{"compound": "ZrAuSb", "space_group": "Pnma", "method": "GGA-PBEsol", "volume of the conventional unit cell [Å³]": 250.3, "number of formula units Z": 4}
{"compound": "NaCl-type barium telluride", "method": "r²SCAN", "volume of the unit cell [Å³]": 354.6, "number of atoms in the cell": 8}
{"compound": "fluorite-type SrCl2", "space_group": "Fm-3m", "method": "r²SCAN", "cell volume (12 atoms) [Å³]": 343.0}
{"compound": "Pd₂Pt₅Rh", "space_group": "I4/mmm", "method": "GGA-PBE", "conventional cell volume (Z = 2) [Å³]": 245.1}
{"compound": "HfNb₂O₉Pb₃", "space_group": "Cmmm", "method": "GGA-PBE", "unit cell volume (30 atoms) [Å³]": 415.6}
{"compound": "Ge₂O₆Ta", "space_group": "R-3", "method": "r²SCAN", "unit cell volume (hexagonal axes, 54 atoms) [Å³]": 659.9}
{"compound": "TlAlSSe", "space_group": "Pm", "method": "HSE06+D3(BJ)", "volume of the unit cell [Å³]": 200.6, "number of atoms in the cell": 8}
{"compound": "galena (lead(II) sulfide)", "space_group": "Fm-3m", "method": "DFT-LDA", "unit cell volume (Z = 4) [Å³]": 195.6, "volume per atom [Å³]": 24.45}
{"compound": "C₁₆H₄Cl₄N₄", "space_group": "P-1", "method": "r2SCAN+D3(BJ)-ATM", "unit cell volume [Å³]": 354.9, "number of atoms in the cell": 28, "volume per atom [Å³]": 12.68}
{"compound": "4H-strontium manganite", "space_group": "P6₃/mmc", "method": "r2SCAN+U", "unit cell volume [Å³]": 233.4, "number of atoms in the cell": 20}
{"compound": "full-Heusler Fe₂GeTi", "space_group": "Fm-3m", "method": "PET-OMat-S+D3(BJ) (machine-learned potential)", "unit cell volume [Å³]": 187.0, "number of atoms in the cell": 16}
{"compound": "Ba₃Co₂FeO₈", "space_group": "P3m1", "method": "r2SCAN+U", "unit cell volume [Å³]": 208.5, "number of formula units Z": 1}
{"compound": "Pt₄RhV₅", "space_group": "P4/mmm", "method": "r²SCAN", "unit cell volume (10 atoms) [Å³]": 140.7}
{"compound": "titanium(II) sulfide", "space_group": "P-6m2", "method": "SevenNet-l3i5 (machine-learned potential)", "unit cell volume [Å³]": 29.80, "number of formula units Z": 1, "volume per atom [Å³]": 14.90}
{"compound": "Ge₂SbScTe₅", "space_group": "P3m1", "method": "DFT-LDA", "unit cell volume (Z = 1) [Å³]": 245.1}
{"compound": "NdRbS₂", "space_group": "R-3m", "method": "r2SCANh", "cell volume V (hexagonal axes) [Å³]": 354.0, "number of formula units Z": 3, "volume per atom [Å³]": 29.50}
{"compound": "Al₇Zn₂", "space_group": "P-31m", "method": "MS-B86bl", "cell volume (9 atoms) [Å³]": 145.2}
{"compound": "Ge₂HfV₂Zr", "space_group": "I4mm", "method": "r²SCAN", "volume of the unit cell [Å³]": 199.8, "number of atoms in the cell": 12, "volume per atom [Å³]": 16.65}
{"compound": "AsInSr", "space_group": "Pnma", "method": "r²SCAN", "unit cell volume [Å³]": 353.0, "number of atoms in the cell": 12, "volume per atom [Å³]": 29.42}
{"compound": "AgFrS", "space_group": "Cmcm", "method": "r²SCAN", "unit cell volume [Å³]": 426.7, "number of atoms in the cell": 12}
{"compound": "HfN₄Sc₃", "space_group": "Pm-3m", "method": "r²SCAN", "volume of the unit cell [Å³]": 90.88, "number of atoms in the cell": 8}
{"compound": "InSnSeBr", "space_group": "Pmn21", "method": "vdW-DF3-opt2", "unit cell volume (Z = 2) [Å³]": 232.8}
{"compound": "SSeSr₅Te₃", "space_group": "Cm", "method": "rMS-RPBEl", "volume of the conventional unit cell [Å³]": 711.1, "number of formula units Z": 2, "volume per atom [Å³]": 35.56}
{"compound": "C₂HfNb", "space_group": "R-3m", "method": "GGA-PBE", "volume of the unit cell (hexagonal axes) [Å³]": 142.5, "number of formula units Z": 3}